When a Bi interstitial in monoclinic Ca2BiF in P2_1/c (in the growth that favours it most) is calculated with r²SCAN+rVV10 with HSE06 band edges, the formation energy ΔE_f with the Fermi level at the center of the bandgap is 1.90 eV. When interstitial H in Ag3Sn2Si3P6 in I-43m (in the growth that favours it most) is calculated with r²SCAN with HSE06 band edges (remark: further charges may be stable), the formation energy ΔE_f with the Fermi level at the center of the bandgap is 1.55 eV. When a F substitutional on Se in triclinic CsSnSe3 in P-1 (site 2i at 0.34 0.21 0.95, in the growth that favours it most) is calculated with r²SCAN+rVV10 with HSE06 band edges (remark: further charges may be stable), the formation energy ΔE_f with the Fermi level at the center of the bandgap is 0.71 eV. When a P interstitial in chalcopyrite Ga2AsP (in the growth that favours it most) is calculated with r²SCAN with HSE06 band edges, the formation energy ΔE_f with the Fermi level at the center of the bandgap is 3.54 eV. When a N substitutional on P in tetragonal BaSi2P2 in P4_2mc (in the growth that favours it most) is calculated with r²SCAN with HSE06 band edges, the formation energy ΔE_f with the Fermi level at the center of the bandgap is 1.53 eV. When O vacancy in Lu2O2(O2) in C2/m (site 4i at 0.4 0 0.55, in equilibrium with the phases into which the crystal would decompose) is calculated with r²SCAN with HSE06 band edges, the formation energy ΔE_f with the Fermi level at the center of the bandgap is 0.59 eV. When Zr on Si's site in Ca3ZrSi2O9 in P21/c (site 4e at 0.17 0.62 0.68, in the growth that favours it most) is calculated with r²SCAN with HSE06 band edges, the formation energy ΔE_f with the Fermi level at the center of the bandgap is 2.18 eV. We ran r²SCAN with HSE06 band edges on a F substitutional on O in orthorhombic BaGa4O7 in Pmn2_1 (site 4b at 0.13 0.72 0.86, in the growth that favours it most) and found that its formation energy ΔE_f with the Fermi level at the center of the bandgap is -0.20 eV. We ran r²SCAN+rVV10 with HSE06 band edges on F on O's site in C3H12NNaO8P2 in P-1 (site 2i at 0.36 0.3 0.97, in equilibrium with the phases into which the crystal would decompose) and found that its formation energy ΔE_f with the Fermi level at the center of the bandgap is 0.92 eV. When C on Bi's site in Ca4Bi2O in I4/mmm (in the growth that favours it most) is calculated with r²SCAN+rVV10 with HSE06 band edges, the formation energy ΔE_f with the Fermi level at the center of the bandgap is 2.30 eV. When a Si substitutional on P in rhombohedral Ag2Cd3P10 in R3m (site 3a at 0 0 0.53, in the growth that favours it most) is calculated with r²SCAN with HSE06 band edges, the formation energy ΔE_f with the Fermi level at the center of the bandgap is 0.93 eV. When a Zn vacancy defect in rhombohedral CdZn4Se5 in R3m (site 3a at 0 0 0.4, in the growth that favours it most) is calculated with r²SCAN with HSE06 band edges (remark: further charges may be stable), the formation energy ΔE_f with the Fermi level at the center of the bandgap is 0.92 eV. We ran r²SCAN+rVV10 with HSE06 band edges on Br on S's site in NbS3-I in P-1 (site 2i at 0.04 0.13 0.84, in the growth that favours it most) and found that its formation energy ΔE_f with the Fermi level at the center of the bandgap is 1.64 eV. When a Ca interstitial in monoclinic CaV2O6 in C2/m (in the growth that favours it most) is calculated with r²SCAN with HSE06 band edges (remark: further charges may be stable), the formation energy ΔE_f with the Fermi level at the center of the bandgap is -0.26 eV. When a Ta-on-Cu antisite defect in tetragonal AgCu2TaSe4 in P-42m (in the growth that favours it most) is calculated with r²SCAN+rVV10 with HSE06 band edges, the formation energy ΔE_f with the Fermi level at the center of the bandgap is 3.42 eV. When a Se interstitial in monoclinic Al2Se3 in Cc (in the growth that favours it most) is calculated with r²SCAN with HSE06 band edges (remark: further charges may be stable), the formation energy ΔE_f with the Fermi level at the center of the bandgap is 1.30 eV. We ran r²SCAN with HSE06 band edges on a Mg vacancy defect in orthorhombic MgSiP2 in Pna2_1 (in the growth that favours it most) (remark: further charges may be stable) and found that its formation energy ΔE_f with the Fermi level at the center of the bandgap is 2.04 eV. We ran r²SCAN+rVV10 with HSE06 band edges on interstitial H in Ga2Te5 in Cmc21 (in the growth that favours it most) and found that its formation energy ΔE_f with the Fermi level at the center of the bandgap is 1.40 eV. When a Mg substitutional on Ga in orthorhombic GaVO4 in Cmcm (in the growth that favours it most) is calculated with r²SCAN with HSE06 band edges (remark: further charges may be stable), the formation energy ΔE_f with the Fermi level at the center of the bandgap is 0.47 eV. When a Cd vacancy defect in monoclinic AgCdInSe3 in Cm (in the growth that favours it most) is calculated with r²SCAN+rVV10 with HSE06 band edges (remark: further charges may be stable), the formation energy ΔE_f with the Fermi level at the center of the bandgap is 1.19 eV. When an In-on-Mg antisite defect in orthorhombic YMgInS4 in Imma (in the growth that favours it most) is calculated with r²SCAN with HSE06 band edges (remark: further charges may be stable), the formation energy ΔE_f with the Fermi level at the center of the bandgap is -0.89 eV. We ran r²SCAN with HSE06 band edges on a Sn-on-Ge antisite defect in orthorhombic Mg2SnGeN4 in Pmn2_1 (in equilibrium with the phases into which the crystal would decompose) and found that its formation energy ΔE_f with the Fermi level at the center of the bandgap is 0.12 eV. We ran r²SCAN with HSE06 band edges on a C substitutional on O in pyrochlore Bi2Pt2O7 (site 48f at 0.42 0.12 0.12, in equilibrium with the phases into which the crystal would decompose) (remark: further charges may be stable) and found that its formation energy ΔE_f with the Fermi level at the center of the bandgap is 6.00 eV. We ran r²SCAN with HSE06 band edges on a Nb vacancy defect in cubic NbRhGe in F-43m (in the growth that favours it most) and found that its formation energy ΔE_f with the Fermi level at the center of the bandgap is 2.64 eV. When a Ta vacancy defect in monoclinic Mg2TaN3 in C2/m (in the growth that favours it most) is calculated with r²SCAN with HSE06 band edges, the formation energy ΔE_f with the Fermi level at the center of the bandgap is 6.32 eV. We ran r²SCAN with HSE06 band edges on interstitial Ta in zinc-blende CdS in F-43m (in the growth that favours it most) (remark: further charges may be stable) and found that its formation energy ΔE_f with the Fermi level at the center of the bandgap is 3.14 eV. When a Zr vacancy defect in rhombohedral BaZrO3 in R-3c (in the growth that favours it most) is calculated with r²SCAN with HSE06 band edges, the formation energy ΔE_f with the Fermi level at the center of the bandgap is 2.28 eV. We ran r²SCAN+rVV10 with HSE06 band edges on an In vacancy defect in tetragonal AgCuInGaTe4 in I-4 (in the growth that favours it most) and found that its formation energy ΔE_f with the Fermi level at the center of the bandgap is 1.33 eV. When a Cl substitutional on O in tetragonal PdTiO4 in I4_1md (site 8b at 0 0.31 0.99, in equilibrium with the phases into which the crystal would decompose) is calculated with r²SCAN with HSE06 band edges (remark: further charges may be stable), the formation energy ΔE_f with the Fermi level at the center of the bandgap is 2.64 eV. When Ni vacancy in Ta2Ni3S8 in Pbam (site 2a at 0 0 0, in the growth that favours it most) is calculated with r²SCAN with HSE06 band edges, the formation energy ΔE_f with the Fermi level at the center of the bandgap is 1.89 eV. We ran r²SCAN with HSE06 band edges on a P substitutional on C in antifluorite Be2C (in the growth that favours it most) and found that its formation energy ΔE_f with the Fermi level at the center of the bandgap is 2.71 eV. When a Mg-on-Sc antisite defect in spinel MgSc2Se4 (in the growth that favours it most) is calculated with r²SCAN with HSE06 band edges (remark: further charges may be stable), the formation energy ΔE_f with the Fermi level at the center of the bandgap is 0.26 eV.